Calculated properties

crystal  space group  case  method  remark  result
Pt3Ag4  R-3m  -  DFT-r2SCAN  -  modulus of rigidity 55 GPa; elastic modulus 150 GPa
Pd5Sn2  Cccm, #66  -  DFT-r2SCAN  -  DOS at E_F 0.37 per eV per atom
Co4NiPt3  Immm, #71  -  DFT-r2SCAN  -  product of resistivity and electron mean free path along the least favourable axis 10.2 ×10⁻¹⁶ Ω m²; spin polarization P of the electric current 37 %
BaPdS2  Cmcm, #63  point defect V_Ba^0, Ba-rich regime  r2SCAN+rVV10  -  E_f (unrelaxed) 6.85 eV; change in net magnetisation 2 Bohr magnetons
LaPtZn2Al  Imm2, #44  -  DFT-r2SCAN  -  450 nm reflectance 51 %; 550 nm reflectance 55 %; 633 nm reflectance 62 %; 650 nm reflectance 65 %
dysprosium disulfide  P21/c, #14  -  r2SCAN+rVV10  -  modulus of rigidity 53 GPa; elastic modulus 133 GPa
LaAuZn11  C2/m  -  DFT-r2SCAN  -  elastic constant C11 143 GPa; elastic constant C12 63.2 GPa; elastic constant C13 65.8 GPa; elastic constant C22 153 GPa; elastic constant C23 63.4 GPa; elastic constant C33 154 GPa
Al5P3Se3  Pmm2, #25  -  HSEsol  -  calculated E_gap 1.6 eV
Y2PTe  R-3m, #166  -  r2SCAN+rVV10  -  elastic constant C11 145 GPa; elastic constant C12 37.6 GPa; elastic constant C13 53.4 GPa; elastic constant C33 131 GPa; elastic constant C44 65.5 GPa; elastic constant C14 21.9 GPa
Hf6CrSi2  P-62m, #189  -  DFT-r2SCAN  -  Cr spin moment magnitude (with SOC) 2.15 Bohr magnetons
CaCoPt2Si2  Cmmm, #65  -  DFT-r2SCAN  -  ε′(633 nm) -4.0; imaginary part of the dielectric function at 633 nm 14
FePdTe4  P2/m, #10  -  r2SCAN+rVV10  -  logarithmic derivative of the magnetic moment with respect to volume 0.74; bulk modulus B 46.8 GPa
BiCdNpO6  P-31c  -  DFT-r2SCAN  -  mean atoms-in-molecules (AIM) charge on Bi 2.10 e; mean atoms-in-molecules (AIM) charge on Cd 1.37 e; mean atoms-in-molecules (AIM) charge on Np 2.90 e; mean atoms-in-molecules (AIM) charge on O -1.06 e
Zr3TiS8  R-3m  sheet, 3 layers  HSE06+D3  -  cleavage energy 0.2 J/m2
MgSc2Rh  P4mm  at 6 GPa  optB86b-vdW  doubtful  volume 18 Å³/atom
CaMgRb2I6  Pm, #6  -  rVV10  -  volume 41 Å³/atom
CaLa3Ge2  Pmc21  -  DFT-r2SCAN  -  Ca local moment 0.11 Bohr magnetons
BaCa2Mg2Sn2(10-11)  R-3m, #166  d_slab = 8.7 Å  mBEEF  doubtful: it includes the strain energy of another functional's geometry  E_surf 0.7 J/m2
Rb2K2BeP2  R-3m  -  DFT-HSE06  -  calculated E_gap 1.6 eV
Mn6CoIr  Cmmm, #65  -  DFT-r2SCAN  metallic, and in good metals electrons carry most of the heat  bulk/shear modulus ratio 1.89; P-wave velocity V_P 4.33 km s⁻¹; transverse speed of sound 2.41 km s⁻¹; Debye-averaged speed of sound 2.69 km s⁻¹; θ_D 335 K; minimum phonon thermal conductivity 0.89 W/(m·K)
Mg2Rh5InB2  P4/mbm, #127  -  DFT-r2SCAN  -  450 nm reflectance 46 %; 550 nm reflectance 52 %; 633 nm reflectance 50 %; 650 nm reflectance 50 %
Ag4P2S7  C2/c, #15  point defect V_P^0, P-rich regime  DFT-r2SCAN  -  defect formation energy 2.5 eV
Sr3Sc2Li2O5Se2  I4/mmm, #139  -  r2SCAN+D3(BJ)  -  calculated direct band gap 3.825 eV
Ca2Mn2N3  C2/m, #12  -  DFT-r2SCAN  -  minimum Mn–N interatomic distance 1.90 Å; minimum Ca–N interatomic distance 2.40 Å